First-principles data

- monoclinic HfPuK2Se4 (P2/m, No. 10): r2SCAN+rVV10 energy above the hull (EAH) 30 meV/atom, E_coh 4.53 eV/atom, DOS at the Fermi level 0.51 per eV per atom, unenhanced Sommerfeld coefficient γ 9.68 mJ/(mol K²), crystal density 6.17 g cm⁻³, energy of formation including the spin-orbit interaction -1.632 eV/atom